Simulation summary

| Formula | Symmetry | Functional | Maximal altermagnetic spin-splitting energy [eV] | Average altermagnetic (AM) splitting of opposite-spin bands [eV] | Altermagnetic (AM) stabilisation energy ΔE = min(E_non-AM) − min(EAM) [meV per magnetic atom] |
|---|---|---|---|---|---|
| MoNi2O5 | #141 | r2SCAN+U | 0.18 | 0.032 | 7.9 |